First-principles data

When GaInSb2 [P3m1] is calculated with DFT-PBEsol, the volume of the conventional unit cell is 125.4 Å³ and the number of formula units Z is 1. We ran PET-OMAD-S (machine-learned potential) on Cs4HgP2 [R-3m] and found that its conventional cell volume (hexagonal axes) is 900.6 Å³, its number of formula units Z is 3 and its volume per atom is 42.89 Å³. When Mn2OCN2 [C2] is calculated with DFT-r2SCAN, the volume of the conventional unit cell is 135.0 Å³, the number of atoms in the cell is 12 and the volume per atom is 11.25 Å³. We ran TM on Pd2ZrMg [P4/mmm] and found that its volume of the conventional unit cell (Z = 1) is 67.72 Å³ and its volume per atom is 16.93 Å³.